First-principles data

Formula, Space group, Method, Remark, Result
RuIr4, R-3m, DFT (r2SCAN), -, "volume of the unit cell (hexagonal axes, Z = 3) 211.0 Å³"
SiZrTa2O8, P-4m2, PET-OMat-S (machine-learned potential), -, unit-cell volume 129.5 Å³; number of atoms in the cell 12
Pd2NiMg, P4/mmm, DFT (r2SCAN), -, unit cell volume 56.08 Å³; number of atoms in the cell 4; volume per atom 14.02 Å³
trigonal Te, P3121, MACE-MPA-0 (machine-learned potential), doubtful: it relaxed to a cell whose proportions differ from the given one's by over 8%, unit cell volume (3 atoms) 97.87 Å³; volume per atom 32.62 Å³
Cs3BS3, P63/m, DFT (PBEsol), -, cell volume (Z = 2) 691.8 Å³; volume per atom 49.42 Å³
SnGaIBr4, C2/m, r²SCAN+rVV10, -, conventional cell volume 1215 Å³; number of formula units Z 4
RuLaNaCsO6, F-43m, DFT (PBEsol), -, unit-cell volume 612.9 Å³; number of atoms in the cell 40
InAu7O4, C2/m, DFT (PBEsol), -, cell volume (24 atoms) 432.2 Å³
La3FeAu, C2/m, DFT (r2SCAN), -, unit cell volume 577.4 Å³; number of formula units Z 4
Al2CuMo, P4/mmm, DFT (PBEsol), -, volume of the unit cell 55.17 Å³; number of atoms in the cell 4; volume per atom 13.79 Å³
Al4NP2As, P3m1, SG4, -, volume of the unit cell (16 atoms) 290.3 Å³; volume per atom 18.14 Å³
Cr2Y2C3, C2/m, DFT (PBEsol), -, conventional cell volume (Z = 2) 183.0 Å³
Hf3Cr2FeAu3Si6, F222, PET-OMat-S (machine-learned potential), -, cell volume (60 atoms) 943.4 Å³
CoScSi2, Pnma, DFT (r2SCAN), -, unit cell volume 221.1 Å³; number of atoms in the cell 16; volume per atom 13.82 Å³
CuGe3, P-3m1, DFT (r2SCAN), -, cell volume V (32 atoms) 636.5 Å³
α-Ta, -, SevenNet-l3i5 (machine-learned potential), -, conventional cell volume 36.65 Å³; number of atoms in the cell 2
Y3LaGe3, R3c, HSEsol, -, conventional cell volume (hexagonal axes) 1059 Å³; number of atoms in the cell 42; volume per atom 25.22 Å³
ScAlCO, R-3m, SevenNet-0 (machine-learned potential), -, volume of the unit cell (hexagonal axes) 283.0 Å³; number of atoms in the cell 24; volume per atom 11.79 Å³
NiCo5Fe6, Cmmm, PET-OMat-S (machine-learned potential), -, unit cell volume 275.5 Å³; number of formula units Z 2
GaGd3S6, P21/c, DFT (PBE), -, conventional cell volume (20 atoms) 451.6 Å³
AgLaSeSO8, P3m1, hybrid DFT (HSE06), -, unit cell volume (12 atoms) 192.3 Å³; volume per atom 16.02 Å³
KCsSeF6, P312, PBEsol+D3(BJ), -, volume of the conventional unit cell (Z = 1) 191.9 Å³
SnPb2SrTe4, P2/m, optPBE-vdW, -, unit cell volume (Z = 1) 288.7 Å³; volume per atom 36.09 Å³
NbLaSi3, P63/mmc, DFT (r2SCAN), -, volume of the conventional unit cell 195.6 Å³; number of formula units Z 2; volume per atom 19.56 Å³